With PBEsol, we obtain for ordered Ga0.25In0.75As (space group P-3m1) (+3% shear strain between [1-100] and [0001]) a lowest zone-center optical phonon frequency (negative if imaginary) of 40.80 cm⁻¹.
With HSE06, we obtain for EuGe2-type barium silicide (-1.5% biaxial strain in the (10-10) plane) a lowest zone-center optical phonon frequency (negative if imaginary) of 145.5 cm⁻¹.
Calculations on CdSe (cadmium(II) selenide) (space group I4/m) with CAM-B3LYP yield a lowest zone-center optical phonon frequency (negative if imaginary) of 33.29 cm⁻¹.
Calculations on tetragonal silicon(IV) sulfide with PBEsol yield a lowest zone-center optical phonon frequency (negative if imaginary) of 114.5 cm⁻¹, an average electronic part of the relative permittivity of 5.508, a n_∞ (orientational average) of 2.347 and a n_e − n_o of 0.026.
With PET-OMat-S (machine-learned potential), we obtain for Ag6S2Se (space group I4/mmm) a lowest zone-center optical phonon frequency (negative if imaginary) of -49.63 cm⁻¹.
With PET-OMat-S (machine-learned potential), we obtain for Ga2Al4As3Bi3 (space group P3m1) a lowest zone-center optical phonon frequency (negative if imaginary) of 27.00 cm⁻¹.
With rVV10, we obtain for W3MoS5Se3 (space group P3m1) (-0.8% uniaxial strain along [11-20]) a lowest zone-center optical phonon frequency (negative if imaginary) of 15.40 cm⁻¹.
With EAM (force field), we obtain for Au5Pt (space group P4/mmm) a lowest zone-center optical phonon frequency (negative if imaginary) of 37.13 cm⁻¹.
Calculations on NiAgCu3 (space group Imm2) (+3% biaxial strain in the (001) plane) with PBEsol yield a lowest zone-center optical phonon frequency (negative if imaginary) of 94.56 cm⁻¹.
With MACE-MPA-0 (machine-learned potential), we obtain for KB3S5 (space group P1) a lowest zone-center optical phonon frequency (negative if imaginary) of 66.72 cm⁻¹.
Calculations on CdGaPSe (space group R3m) with vdW-DF2 yield a lowest zone-center optical phonon frequency (negative if imaginary) of 45.60 cm⁻¹.
Calculations on In2AlGa3N6 (space group P1) with r2SCAN yield a lowest zone-center optical phonon frequency (negative if imaginary) of 109.1 cm⁻¹, an average electronic part of the relative permittivity of 5.938 and a n_∞ (orientational average) of 2.437.